| Formula | Space group | System | Method | Remark | Result |
|---|---|---|---|---|---|
| Cs2PtC2 | P-3m1 | - | r2SCAN shifted to the HSE06 gap | - | E_onset (direct absorption, α = 10/μm) 2.03 eV; ideal solar cell efficiency for a 0.5 μm thick absorber with direct absorption only 21.9 % |
| lithium tetraiodoaluminate | I-4 | - | r2SCAN+rVV10 | - | bulk elastic modulus 10 GPa |
| BaCu₂AlS₄ | I222 | - | DFT-r2SCAN | - | Fermi-level density of states 0.11 per eV per atom |
| magnesium boron nitride | P4/mmm | Si on the B site | r2SCAN with HSE06 band edges | further charges may be stable | ZPL for capture of a valence-band hole (initial charge state -2) 1.09 eV; Franck-Condon shift dFC for capture of a hole by a center of charge -2 0.54 eV; classical barrier ΔEb for non-radiative hole capture in the -2 charge state 0.14 eV; PL band maximum ħω_max for radiative capture of a VBM hole in charge state -2 0.55 eV |
| Na₄WO₅ | P-1 | - | DFT-r2SCAN | - | Vzz(W) -24.5 ×10²¹ V/m²; asymmetry parameter of the electric field gradient at W 0.21 |
| sodium manganese dioxide | P2/c | uniaxial [001] strain of +0.75% | DFT-PBEsol | - | magnetic moment 0.00 μ_B/atom |
| Mn2VO3(PO4) | Cm | - | r2SCAN+U | - | elastic constant C46 2.3 GPa |
| Sc₂NbZn | P4/mmm | - | PBEsol+DMFT | - | largest screened d-shell local moment in the paramagnetic phase 0.147 μ_B; maximum instantaneous local moment of a d shell 1.803 μ_B; quasiparticle mass enhancement 1.053 |
| rutile stannic oxide | P4₂/mnm | complex of Al on the Sn site and Sb on the Sn site | DFT-HSE06 | shallow levels aren't counted | most positive stable net charge 1 e; minimum stable charge 0 e |
| Au₂Zn | P6₃/mmc | - | DFT-r2SCAN | - | N_5d(EF) of Au in states/(eV·Au atom) 0.071; N_3d(EF) of Zn in states/(eV·Zn atom) 0.005 |
| K₂ZrSi₃O₉ | P6₃/m | Nb on the Zr site | DD-RSH-CAM | - | trap level Et − Ev (0/+) 5.40 eV; trap depth Ec − Et (0/+) 3.72 eV; trap level Et − Ev (-/0) 7.04 eV; trap depth Ec − Et (-/0) 2.08 eV; trap level Et − Ev (2-/-) 8.80 eV; trap depth Ec − Et (2-/-) 0.32 eV |
| ZnIn2SiN4 | I-42m | - | DFT-HSE06 | - | theoretical VBM–CBM gap 2.12 eV |
| Ca₂AlF₇ | Pnma | Al–Ca exchange defect, charge: 0 | DFT-r2SCAN | - | close anti-site pair energy 2.65 eV |
| Sr₄N₂Se | Cmcm | T = 300 K | DFT-r2SCAN | - | median heat-carrier MFP 3.9 nm; median group velocity of heat-carrying phonons 2.2 km/s; median lifetime of heat-carrying phonons 2.3 ps |
| Ag₂CdSiSe₂S₂ | Fmm2 | electrons in the conduction band | HSE06 with spin–orbit coupling | - | absolute Seebeck coefficient S(T = 300 K) at doping level N = 1e+18 cm⁻³ -278 μV K⁻¹; absolute Seebeck coefficient S(T = 300 K) at doping level N = 1e+19 cm⁻³ -109 μV K⁻¹; absolute Seebeck coefficient S(T = 300 K) at doping level N = 1e+20 cm⁻³ -29 μV K⁻¹ |
| MgIn₂VO₆ | P1 | - | r2SCAN+U shifted to the HSE06 gap | - | n at 589 nm along the indicatrix axis 46° from the crystallographic c axis 2.06; refractive index at 589 nm in a direction 12° from the b axis 2.14; refractive index at 589 nm in a direction 26° from the a axis 2.21 |